First-principles data

[optB88-vdW] Co3Pd2Pt3 (space group #156) (remark: another spin order may be lower): total magnetic moment per formula unit = 7.21 μB
[r2SCAN+rVV10] O8Te3 (space group #5): total magnetic moment per formula unit = 0.00 μB